r²SCAN predicts that Rb2Pu3TiO12 (R-3m) has a Ti–O nearest-neighbor distance of 1.94 Å, a Pu–O nearest-neighbor distance of 1.96 Å and a Rb–O nearest-neighbor distance of 3.29 Å.

r²SCAN predicts that PrOs$_{4}$As$_{12}$ (Im-3, No. 204) has an Os–As nearest-neighbor distance of 2.46 Å and a Pr–As nearest-neighbor distance of 3.25 Å.

r²SCAN gives calcium thiosilicate (P2$_{1}$, No. 4) a Si–S nearest-neighbor distance of 2.11 Å and a Ca–S nearest-neighbor distance of 2.83 Å.

r²SCAN+rVV10 predicts that ZrF$_{4}$·3H$_{2}$O (P-1, No. 2) has an O–H nearest-neighbor distance of 0.97 Å, a H–F nearest-neighbor distance of 1.56 Å and a Zr–F nearest-neighbor distance of 2.01 Å.

r²SCAN+rVV10 gives PtSnTe$_{4}$ (P2/m, No. 10) a Pt–Te nearest-neighbor distance of 2.71 Å and a Sn–Te nearest-neighbor distance of 2.91 Å.

r²SCAN predicts that Rb2SrCd2O4 (C2/m) has a Cd–O nearest-neighbor distance of 2.09 Å, a Sr–O nearest-neighbor distance of 2.56 Å and a Rb–O nearest-neighbor distance of 2.83 Å.

r²SCAN+U predicts that ZnCoP$_{2}$O$_{7}$ (C2, No. 5) has a P–O nearest-neighbor distance of 1.52 Å, a Zn–O nearest-neighbor distance of 2.04 Å and a Co–O nearest-neighbor distance of 2.05 Å.

r²SCAN predicts that Ca4PbSn (P4/mmm) has a Ca–Sn nearest-neighbor distance of 3.27 Å and a Ca–Pb nearest-neighbor distance of 3.28 Å.

r²SCAN gives La8RhIr4 (R-3m) a La–Ir nearest-neighbor distance of 2.85 Å and a La–Rh nearest-neighbor distance of 2.95 Å.

r²SCAN+rVV10 predicts that InI2 (Pnna) has an In–I nearest-neighbor distance of 2.73 Å.

r²SCAN gives SrTiIr (P4/nmm, No. 129) a Ti–Ir nearest-neighbor distance of 2.52 Å and a Sr–Ir nearest-neighbor distance of 3.35 Å.

r²SCAN predicts that Li$_{2}$CuUS$_{4}$ (P2/m, No. 10) has a Cu–S nearest-neighbor distance of 2.36 Å, a Li–S nearest-neighbor distance of 2.49 Å and a U–S nearest-neighbor distance of 2.53 Å.